compound & symmetry & functional & σ$_{abs}$/V for a small spherical nanoparticle in water at λ = 400–700 nm [μm²/μm³] & σ$_{abs}$/V for a small spherical nanoparticle in water at λ = 700–1350 nm [μm²/μm³] \\
\hline
CsYbAlTe3 & Cmcm & r2SCAN+rVV10 & 2.6 & 2.2 \\
La2ScPd2 & P4/mbm & DFT (r2SCAN) & 19 & 5.5 \\
Mg3MnAu4 & P4/mmm & DFT (r2SCAN) & 15 & 2.2 \\
Au$_{6}$Zn$_{2}$Ge & C2/m & DFT (r2SCAN) & 16 & 2.3 \\
Co$_{2}$NiIr & I$\bar{4}$m2 & DFT (r2SCAN) & 10 & 3.5 \\
HfRuPtCu & Pmmm & DFT (r2SCAN) & 8.7 & 4.5 \\
MgTa4Pt5 & P4/mmm & DFT (r2SCAN) & 15 & 3.9 \\
YMgCu2Ga2 & P-3m1 & DFT (r2SCAN) & 22 & 4.4 \\
CuLa2NSi & P2_1/m & DFT (r2SCAN) & 15 & 8.0 \\
Sc$_{4}$Ge$_{2}$C & I4/mmm & DFT (r2SCAN) & 14 & 4.2 \\
LaPd$_{12}$ & I4/mmm & DFT (r2SCAN) & 16 & 4.5 \\
ZrTi & Pmc2$_{1}$ & DFT (r2SCAN) & 12 & 3.8 \\
NiCuSb$_{2}$ & P$\bar{3}$m1 & DFT (r2SCAN) & 16 & 3.1 \\
Ca$_{4}$Ga$_{2}$Ge$_{5}$ & P2/m & DFT (r2SCAN) & 13 & 8.6 \\
Ni9AlGe2 & P4/mmm & DFT (r2SCAN) & 17 & 2.5 \\
Y2RuPt & P4/mmm & DFT (r2SCAN) & 21 & 4.7 \\